{"formula": "C2H4N4O", "sg": "#14", "xc": "r2SCAN+rVV10", "effective mass of holes at 4° to the c-axis [mₑ]": 4.4, "m*h,b [mₑ]": 19, "hole effective mass at 4° from the normal to the bc plane [mₑ]": 21}
{"formula": "C12O12Ru4S4", "sg": "I-43m", "case": "at 4.5 GPa", "xc": "r2SCAN+rVV10", "CBM effective mass [mₑ]": 2.32}
{"formula": "HgSeCl", "sg": "P-1", "xc": "r2SCAN+rVV10", "electron effective mass along a direction 6° from [100] [mₑ]": 0.19, "electron effective mass me* at 13° to [01−1] [mₑ]": 0.28, "electron effective mass me* at 27° to [1−1−1] [mₑ]": 0.44}
{"formula": "TbAl", "sg": "#57", "xc": "DFT-r2SCAN", "Tb-projected ⟨ωph⟩ [cm-1]": 90, "Al-projected ⟨ωph⟩ [cm-1]": 234}
{"formula": "ScAu2Sn", "sg": "#139", "xc": "DFT-PBEsol", "ΔHf [eV atom⁻¹]": -0.62}
{"formula": "La2Pd4GeAs3", "sg": "#115", "xc": "DFT-r2SCAN", "imaginary part of the interband dielectric function at 3 eV": 11, "imaginary part of the interband dielectric function at 5 eV": 7.5}
{"formula": "interface between Ca(111) and bixbyite-type Sc2O3(110)", "xc": "r2SCAN+rVV10", "remark": "this method failed a lab check: a work of adhesion's change between two substrates", "separation work [J m-2]": 1.17, "adhesion energy Wad (capped at twice the metal's surface energy) [J m-2]": 1.12}
{"formula": "Ag2CrCl6", "sg": "#2", "xc": "r2SCAN+U+rVV10", "ΔHf [eV atom⁻¹]": -0.92}
{"formula": "YCu6In6", "sg": "#71", "xc": "isotropic Eliashberg theory in r2SCAN", "superconducting critical temperature Tc (isotropic Migdal–Eliashberg, r2SCAN, with any spin–orbit coupling correction) [K]": 0.0}
{"formula": "CrMoS4", "sg": "#187", "case": "temp. 300 K", "xc": "r2SCAN+rVV10", "third-order anharmonic force in classically sampled thermal configurations as a percent of the harmonic force": 12, "% of heat-carrying phonon scattering from 4ph processes": 4, "off-diagonal contribution to lattice thermal conductivity in percent": 0.00}
{"formula": "Cu1.5Ag1.5AsS4", "sg": "#31", "case": "random alloy", "xc": "DFT-HSE06", "energy of the lowest conduction band near the k-point (0, 0, 0.34) above the valence-band top [eV]": 1.43, "Eg to the CB edge at the BZ-boundary k-point (0, 0, 0.5) [eV]": 1.47}
{"formula": "Fm-3m Co2MnSi(111) on Fm-3m HgF2(111)", "xc": "r2SCAN+rVV10 with HSE06 band edges", "remark": "this method failed a lab check: a barrier's change between two metals on one substrate", "Schottky barrier height for electrons [eV]": -0.166, "Schottky barrier height for holes [eV]": 2.65}
{"formula": "Sc5AsSe4", "sg": "Immm", "xc": "DFT-r2SCAN", "imaginary part of the interband dielectric function at 0.5 eV": 5.5, "imaginary part of the interband dielectric function at 0.75 eV": 2.5, "imaginary part of the interband dielectric function at 1 eV": 2.1, "imaginary part of the interband dielectric function at 1.25 eV": 2.0, "imaginary part of the interband dielectric function at 1.5 eV": 2.2, "imaginary part of the interband dielectric function at 2 eV": 2.1}
{"formula": "Y3SnS2", "sg": "Immm", "xc": "DFT-r2SCAN", "Y 4d orbital occupancy per atom": 2.0, "Sn 5s orbital occupancy per atom": 1.3, "DOS-weighted average of E − EF over occupied Sn 5s states [eV]": -7.73, "Sn 5p orbital occupancy per atom": 3.2, "DOS-weighted average of E − EF over occupied Sn 5p states [eV]": -2.01, "S 3p orbital occupancy per atom": 4.7}
{"formula": "a-ZrO2 covered by Co3Mn", "xc": "r2SCAN with HSE06 band edges", "remark": "a learned potential made the glass; doubtful", "Schottky barrier height for holes [eV]": 3.566}
{"formula": "BaAgSn2S4", "sg": "#63", "xc": "r2SCAN+rVV10", "average volume per atom [Å³/atom]": 24.4}